DFT results

1. PbSi5 (Imm2): PET-OMAD-S (machine-learned potential) minimum optical phonon frequency ω_min at the Γ point (imaginary modes negative) 72.25 cm⁻¹, mean coefficient of linear thermal expansion at T = 300 K 0.588 ppm/K, mean Gruneisen parameter ⟨γ⟩ (300 K) 0.082, isobaric heat capacity at 300 K 127.20 J/(mol K), standard entropy at 298.15 K 160.14 J/(mol K)
2. orthorhombic LuFeO3: r2SCAN+U phonon entropy Sph(50 K) 7.5 J/(mol K), phonon entropy Sph(100 K) 26.0 J/(mol K), phonon entropy Sph(200 K) 67.0 J/(mol K), phonon entropy Sph(298 K) 102.5 J/(mol K), phonon entropy Sph(600 K) 179.0 J/(mol K), phonon entropy Sph(1000 K) 240.0 J/(mol K)
3. IrCoNi2Si8 (R-3m), pressurized to 6 GPa: PBEsol+DMFT Sommerfeld coefficient 5.47 mJ/(mol K²)
4. Ti4N (Pm-3m): r2SCAN minimum optical phonon frequency ω_min at the Γ point (imaginary modes negative) 182.1 cm⁻¹, mean coefficient of linear thermal expansion at T = 300 K 5.711 ppm/K, mean Gruneisen parameter ⟨γ⟩ (300 K) 1.144, isobaric heat capacity at 300 K 108.90 J/(mol K), standard entropy at 298.15 K 116.60 J/(mol K)
5. La3Ce2NpN6 (C2/m): r2SCAN energy above the ground-state hull 0.0 meV/atom, cohesive energy 6.01 eV per atom, density of states at the Fermi energy 0.47 per eV per atom, band value of the electronic specific heat coefficient 13.3 mJ/(mol K²), volumetric mass density 8.26 g/cm³, formation enthalpy with spin-orbit coupling -1.612 eV per atom
6. ScNi2Al (Fm-3m), (110) surface, thickness t = 4.2 Å: PBEsol+DMFT Sommerfeld coefficient 6.784 mJ/(mol K²)
7. Ca5Pd6Sn6 (Im-3m): r2SCAN energy above the ground-state hull 22 meV/atom, cohesive energy 3.99 eV per atom, density of states at the Fermi energy 0.33 per eV per atom, band value of the electronic specific heat coefficient 13.1 mJ/(mol K²), volumetric mass density 6.62 g/cm³, formation enthalpy with spin-orbit coupling -0.778 eV per atom
8. Ba3Sc2H2O5 (I4/mmm): r2SCAN phonon entropy Sph(50 K) 26 J/(mol K), phonon entropy Sph(100 K) 82 J/(mol K), phonon entropy Sph(200 K) 186 J/(mol K), phonon entropy Sph(298 K) 271 J/(mol K), phonon entropy Sph(600 K) 452 J/(mol K), phonon entropy Sph(1000 K) 599 J/(mol K)
9. Ba2Pd4GaAs3 (P-4m2): r2SCAN energy above the ground-state hull 74 meV/atom, cohesive energy 4.01 eV per atom, density of states at the Fermi energy 0.61 per eV per atom, band value of the electronic specific heat coefficient 14.5 mJ/(mol K²), volumetric mass density 7.84 g/cm³
10. monoclinic lutetium oxide (Lu2O3): r2SCAN phonon entropy Sph(50 K) 10.5 J/(mol K), phonon entropy Sph(100 K) 34.0 J/(mol K), phonon entropy Sph(200 K) 78.5 J/(mol K), phonon entropy Sph(298 K) 115.5 J/(mol K), phonon entropy Sph(600 K) 193.0 J/(mol K), phonon entropy Sph(1000 K) 254.5 J/(mol K); vs measured: Lu2O3 (cubic, Ia-3): standard entropy = 110 J/(mol K) (298 K)
11. CuPuF5 (C2/c): r2SCAN energy above the ground-state hull 76 meV/atom, cohesive energy 4.75 eV per atom, density of states at the Fermi energy 0.68 per eV per atom, band value of the electronic specific heat coefficient 11.27 mJ/(mol K²), volumetric mass density 6.05 g/cm³, formation enthalpy with spin-orbit coupling -3.102 eV per atom
12. K2SrZn2O4 (C2/m): r2SCAN phonon entropy Sph(50 K) 22.5 J/(mol K), phonon entropy Sph(100 K) 77.4 J/(mol K), phonon entropy Sph(200 K) 176.4 J/(mol K), phonon entropy Sph(298 K) 250.2 J/(mol K), phonon entropy Sph(600 K) 395.1 J/(mol K), phonon entropy Sph(1000 K) 507.6 J/(mol K)
13. La3FeO6 (Cmc21): r2SCAN+U phonon entropy Sph(50 K) 18 J/(mol K), phonon entropy Sph(100 K) 65 J/(mol K), phonon entropy Sph(200 K) 161 J/(mol K), phonon entropy Sph(298 K) 238 J/(mol K), phonon entropy Sph(600 K) 395 J/(mol K), phonon entropy Sph(1000 K) 519 J/(mol K)
14. W2MoCr (Fm-3m): PBEsol minimum optical phonon frequency ω_min at the Γ point (imaginary modes negative) 169.1 cm⁻¹, mean coefficient of linear thermal expansion at T = 300 K 5.038 ppm/K, mean Gruneisen parameter ⟨γ⟩ (300 K) 1.697, isobaric heat capacity at 300 K 94.28 J/(mol K), standard entropy at 298.15 K 116.20 J/(mol K)
15. Ta2VTe4 (C2/m): r2SCAN energy above the ground-state hull 34 meV/atom, cohesive energy 4.69 eV per atom, density of states at the Fermi energy 0.52 per eV per atom, band value of the electronic specific heat coefficient 8.61 mJ/(mol K²), volumetric mass density 9.03 g/cm³, formation enthalpy with spin-orbit coupling -0.440 eV per atom
16. Sr2PtGeN (P2_1/m): r2SCAN energy above the ground-state hull 86 meV/atom, cohesive energy 4.40 eV per atom, density of states at the Fermi energy 0.37 per eV per atom, band value of the electronic specific heat coefficient 4.40 mJ/(mol K²), volumetric mass density 6.57 g/cm³, formation enthalpy with spin-orbit coupling -0.790 eV per atom